First-principles data

[r2SCAN] MgZn2-type BaMg2: root mean square Fermi speed = 0.41 ×10⁶ m/s, states of both spins at Fermi level = 0.72 per eV per atom, electron phonon coupling lambda = 0.41, transport electron phonon coupling = 0.42, phonon energy below which half of the transport coupling lies = 8.5 meV, phonon energy below which half of the resistivity at 77 K lies = 7.5 meV
[r2SCAN] hexagonal ScZn2 in P6_3/mmc: root mean square Fermi speed = 0.29 ×10⁶ m/s, coupling weighted logarithmic mean phonon energy = 17 meV, coupling weighted root mean square phonon energy = 19 meV, lambda times mean square phonon energy = 160 meV², phonon energy below which half of lambda lies = 18 meV, highest phonon energy = 32 meV